Q: What does r2SCAN meta-GGA give for trigonal NiMoP8 (P-31c)?
A: The solar-weighted absorptance of an optically thick sample is 48 %, the visible light transmittance of a 10 nm film is 21 %, the hyperbolic bandwidth is 0.00 eV and the mean imaginary dielectric constant ε₂ due to interband transitions at wavelengths of 800 to 2500 nm is 28.

Task: estimate the r2SCAN meta-GGA result for tetragonal MoRh2O6 (P42/mnm).
Answer: solar-weighted absorptance of an optically thick sample 60 %, visible light transmittance of a 10 nm film 39 %, hyperbolic bandwidth 0.00 eV and mean imaginary dielectric constant ε₂ due to interband transitions at wavelengths of 800 to 2500 nm 6.1

Q: What does r²SCAN+rVV10 give for monoclinic La6Ge3TeS2 (C2/m)?
A: The solar-weighted absorptance of an optically thick sample is 63 %, the visible light transmittance of a 10 nm film is 48 %, the hyperbolic bandwidth is 0.00 eV and the mean imaginary dielectric constant ε₂ due to interband transitions at wavelengths of 800 to 2500 nm is 14.

Q: What does r2SCAN meta-GGA give for tetragonal Bi2NiSc4 (I4/mcm)?
A: The solar-weighted absorptance of an optically thick sample is 50 %, the visible light transmittance of a 10 nm film is 32 %, the hyperbolic bandwidth is 0.00 eV and the mean imaginary dielectric constant ε₂ due to interband transitions at wavelengths of 800 to 2500 nm is 28.

Task: estimate the r²SCAN+rVV10 result for monoclinic La6Ge3SeS2 (C2/m).
Answer: solar-weighted absorptance of an optically thick sample 63 %, visible light transmittance of a 10 nm film 50 %, hyperbolic bandwidth 0.00 eV and mean imaginary dielectric constant ε₂ due to interband transitions at wavelengths of 800 to 2500 nm 15

Q: What does r²SCAN+rVV10 give for rhombohedral Sr4Se3 (R-3m)?
A: The solar-weighted absorptance of an optically thick sample is 79 %, the visible light transmittance of a 10 nm film is 76 %, the hyperbolic bandwidth is 0.00 eV and the mean imaginary dielectric constant ε₂ due to interband transitions at wavelengths of 800 to 2500 nm is 5.1.

Q: What does r²SCAN+rVV10 give for Cu2HgGeTe2Se2 (Fmm2)?
A: The solar-weighted absorptance of an optically thick sample is 65 %, the visible light transmittance of a 10 nm film is 47 %, the hyperbolic bandwidth is 0.00 eV and the mean imaginary dielectric constant ε₂ due to interband transitions at wavelengths of 800 to 2500 nm is 7.7.

Task: estimate the r2SCAN meta-GGA result for tetragonal uranium(IV) oxysulfide (P4/nmm).
Answer: solar-weighted absorptance of an optically thick sample 72 %, visible light transmittance of a 10 nm film 60 % and mean imaginary dielectric constant ε₂ due to interband transitions at wavelengths of 800 to 2500 nm 3.9

Q: What does r2SCAN meta-GGA give for orthorhombic ScSrAsH2 (Cmcm)?
A: The solar-weighted absorptance of an optically thick sample is 70 %, the visible light transmittance of a 10 nm film is 48 %, the hyperbolic bandwidth is 0.00 eV and the mean imaginary dielectric constant ε₂ due to interband transitions at wavelengths of 800 to 2500 nm is 3.9.

Task: estimate the r2SCAN meta-GGA result for tetragonal Al2GaV (I-4m2).
Answer: solar-weighted absorptance of an optically thick sample 48 %, visible light transmittance of a 10 nm film 17 %, hyperbolic bandwidth 0.00 eV and mean imaginary dielectric constant ε₂ due to interband transitions at wavelengths of 800 to 2500 nm 17

Q: What does r2SCAN meta-GGA give for monoclinic molybdenum tetraphosphide (C2/c)?
A: The solar-weighted absorptance of an optically thick sample is 56 %, the visible light transmittance of a 10 nm film is 30 %, the hyperbolic bandwidth is 0.00 eV and the mean imaginary dielectric constant ε₂ due to interband transitions at wavelengths of 800 to 2500 nm is 5.2.